With DFT (r2SCAN), we obtain for V4Mn3Ru (space group Pmmm) a magnetic polarization J of 0.045 T and a degree of spin polarisation at the Fermi energy of 19 %.

Calculations on monoclinic PaScK$_2$Te$_4$ (space group P2/m) with r²SCAN+rVV10 yield a Sc-site V$_{zz}$ of -0.43 ×10²¹ V/m², a Sc-site field-gradient asymmetry parameter of 0.10, an abs(C$_Q$) for Sc of 2.31 MHz and a maximum scandium nuclear quadrupole resonance (NQR) frequency of 0.495 MHz.

With r²SCAN+rVV10, we obtain for orthorhombic LaCa$_3$Te$_4$ (space group Cmmm) an elastic constant C$_{11}$ of 79.6 GPa, an elastic constant C$_{12}$ of 13.4 GPa, an elastic constant C$_{13}$ of 44.8 GPa, an elastic constant C$_{22}$ of 110 GPa, an elastic constant C$_{23}$ of 13.5 GPa and an elastic constant C$_{33}$ of 80.3 GPa.

With r²SCAN+rVV10, we obtain for a neutral indium monovacancy (VIn) in orthorhombic In$_2$Sr$_3$P$_4$ (space group Pnnm) (In-rich growth conditions) (remark: ends as P on In's site beside a vacancy of P) a defect formation energy of 2.95 eV.